First-principles data

HSEsol gives orthorhombic Mg2ZnO3 (100) (space group Cmc21, orthorhombic) (4.9-Å-thick slab) a calculated band-gap energy of 3.77 eV. r²SCAN with HSE06 band edges predicts that a B dopant on a Zr site in orthorhombic ZrO2 (space group Pca21, orthorhombic) (under the most favorable growth conditions for the defect) has a formation energy (EF = Eg/2) of 1.55 eV. GAM predicts that cubic LiNbRuPb (space group F-43m, cubic) has a cell volume per atom of 16.7 A^3/atom. r2SCAN gives hexagonal ThRhSn (0001) (space group P-62m, hexagonal) (outermost layer Rh2Sn3, subsurface Th3Rh) a work function of 4.77 eV. r2SCAN predicts that orthorhombic Y3Cu3Al8 (space group Immm, orthorhombic) has a bare conduction-electron plasma energy Ep of 3.43 eV, an unscreened plasma energy (minimum over polarisation directions) of 2.68 eV, a lowest plasmon excitation energy of 14.33 eV, a total solar absorptance of an opaque surface of 42 %, a T_vis of a 10 nm film of 18 % and a spectral width of the hyperbolic regime of 0.00 eV. r²SCAN+rVV10 predicts that triclinic CrZrSe3F (space group P-1, triclinic) has a cell volume per atom of 21.0 A^3/atom. PET-OMat-S (machine-learned potential) gives HfTa4N4 (space group I4/m) a modulus of rigidity (Hill average) of 137.1 GPa, a Young's modulus E in the Hill approximation of 355.5 GPa, a second-order elastic constant C11 of 500.8 GPa, a second-order elastic constant C12 of 206.4 GPa, a second-order elastic constant C13 of 155.0 GPa and a second-order elastic constant C33 of 587.1 GPa. r2SCAN gives monoclinic CaPdF5 (space group C2/c, monoclinic) an avg. Bader charge (Ca) of 1.72 e, an avg. Bader charge (Pd) of 1.65 e and an avg. Bader charge (F) of -0.67 e. r2SCAN gives Mg2Ni6C (space group Fm-3m) a DOS at the Fermi level of 0.095 per eV per atom. r²SCAN+rVV10 gives trigonal BiTeI (space group P3m1, trigonal) (temperature: 300 K) a median phonon mean free path for heat conduction of 22 nm, a v_median of heat-carrying phonons of 1.2 km s⁻¹ and a thermal-conductivity-weighted median phonon lifetime of 16 ps. r²SCAN+rVV10 predicts that a-(SiO2)0.919(B2O3)0.081 (remark: a learned potential made the glass) has a ρ of 2.126 g/cc, an elastic modulus of 53.600 GPa, a mean coordination of the cations of 3.848, a mean bond length of 1.591 angstrom and an energy of formation of -2.917 eV atom⁻¹. HSE06 gives wurtzite CdO a calculated band-gap energy of 1.11 eV. Measurements on CdO (Fm-3m) find an optical gap of 2.5 eV (direct). PET-OMat-S+D3(BJ) (machine-learned potential) gives tetragonal Zr2Pt2AlBi (110) (space group I-42d, tetragonal) (11.2-Å-thick slab) a γ_surf of 1.97 J m-2. r2SCAN gives rhombohedral Y4N3S (space group R-3m, rhombohedral) a bare conduction-electron plasma energy Ep of 3.56 eV, an unscreened plasma energy (minimum over polarisation directions) of 2.13 eV, a lowest plasmon excitation energy of 1.70 eV, an onset of interband transitions of 0.37 eV, a width of the transparency window above the plasmon of 1.23 eV and a total solar absorptance of an opaque surface of 57 %. r2SCAN predicts that tetragonal LaRh2SnAs (space group P4/nmm, tetragonal) has a bare conduction-electron plasma energy Ep of 3.56 eV, an unscreened plasma energy (minimum over polarisation directions) of 3.03 eV, a lowest plasmon excitation energy of 14.92 eV, a total solar absorptance of an opaque surface of 47 %, a T_vis of a 10 nm film of 31 % and a spectral width of the hyperbolic regime of 0.00 eV. r²SCAN+rVV10 with HSE06 band edges gives Zn(0001) on a pseudobrookite-type Ta3N5(011) substrate an n-type Schottky barrier of 0.05 eV. r²SCAN+U gives monoclinic Ca2MnInO5 (space group P21, monoclinic) a convex hull distance ΔE_hull of 81 meV atom⁻¹ and a mass density of 4.85 g/cc. r²SCAN+rVV10 predicts that Ru(0001) on a baryte-type BaSO4(001) substrate (remark: this method failed a lab check: a work of adhesion's change between two substrates) has an interface separation energy of 0.580 J m-2, a W_adh (upper limit 2 × metal surface energy) of 0.580 J m-2 and a wetting angle of 145 degrees. r2SCAN gives cubic Ba2AlNbO6 (space group Fm-3m, cubic) a wavenumber of the lowest-lying optical phonon at the Brillouin zone centre (negative if imaginary) of 139.5 cm-1. r2SCAN predicts that the 3d core orbital of barium in orthorhombic BaCuScSe3 (space group Cmcm, orthorhombic) (reference: barium, in space group 229) has a BE relative to the VBM of 780.26 eV, a core-level binding energy shift of -0.24 eV, an initial-state shift of -1.42 eV and a final-state contribution to the core-level shift of 1.18 eV. r2SCAN predicts that HfTa4Nb (space group P-3m1) has a Nb quadrupolar coupling constant CQ (absolute value) of 22.0 MHz and a max. NQR freq. (Nb) of 3.66 MHz. r²SCAN+rVV10 gives orthorhombic Ba4BiOTe (space group Cmcm, orthorhombic) an avg. Bader charge (Ba) of 1.24 e, an avg. Bader charge (Bi) of -1.92 e, an avg. Bader charge (O) of -1.48 e and an avg. Bader charge (Te) of -1.54 e. r²SCAN+rVV10 gives orthorhombic CaSc2O4 (space group Pnma, orthorhombic) a mass density of 3.95 g/cc, a formation energy with respect to competing phases of -24 meV atom⁻¹ and a cohesive energy per atom of 6.91 eV atom⁻¹. Measurements on it find a density of 3.89 g/cm³. PBEsol predicts that monoclinic Co2RuPd (space group P21/m, monoclinic) has an average nearest-neighbor distance at the 12-coordinate Ru site of 2.627 angstrom.